First-principles data

GGA-PBE predicts that TaNbVSi6 (P2) has a unit cell volume (Z = 1) of 127.1 Å³. LDA predicts that Rh2GaB2 (I4/mmm) has a unit cell volume of 107.5 Å³, a number of atoms in the cell of 10 and a volume per atom of 10.75 Å³. GGA-PBEsol gives In5AlAs6 (P3m1) a unit cell volume (12 atoms) of 327.2 Å³ and a volume per atom of 27.27 Å³. PET-MAD-S 1.6+D3(BJ) (machine-learned potential) gives Li2YLuS4 (I-4m2) a unit cell volume of 313.7 Å³ and a number of formula units Z of 2. MACE-MPA-0 (machine-learned potential) gives Sc2HfS4 (Cmmm) a unit cell volume (14 atoms) of 275.2 Å³. r²SCAN predicts that Cd2Sn2PSb3 (C2) has a unit cell volume of 517.8 Å³, a number of formula units Z of 2 and a volume per atom of 32.36 Å³. r²SCAN predicts that LaAcTc2O10 (P-4m2) has a unit cell volume of 249.9 Å³ and a number of atoms in the cell of 14. r²SCAN+rVV10 gives SnCl2 (I-4) a unit cell volume (Z = 8) of 869.0 Å³. PET-OMat-S (machine-learned potential) predicts that Mg3Zn3Y4Mn2 (I4/mmm) has a unit cell volume of 520.4 Å³ and a number of formula units Z of 2. GGA-PBE predicts that CsLa2CAs (P4mm) has a unit cell volume (5 atoms) of 192.9 Å³. r²SCAN+rVV10 predicts that NaH2IO5 (P-1) has a unit cell volume (Z = 2) of 195.1 Å³. PET-OMAD-S (machine-learned potential) predicts that SrAl2S4 (I422) has a unit cell volume of 319.1 Å³ and a number of formula units Z of 2. MACE-MPA-0 (machine-learned potential) predicts that MgY4Se7 (Cm) has a unit cell volume (24 atoms) of 610.4 Å³. OFR2 predicts that W2FeB2 (P4/mbm) has a unit cell volume (10 atoms) of 103.6 Å³. GGA-PBEsol predicts that Hf4Nb4MgIn (Cmmm) has a unit cell volume (Z = 2) of 395.5 Å³. HSE predicts that PdCuAsO (P4/nmm) has a unit cell volume of 135.2 Å³, a number of atoms in the cell of 8 and a volume per atom of 16.90 Å³.